Simulation summary

Ca2Pt2Si3 in Cmcm / r2SCAN / average Bader volume of Ca 12.6 Å³ / average Bader volume of Pt 23.3 Å³ / average Bader volume of Si 18.8 Å³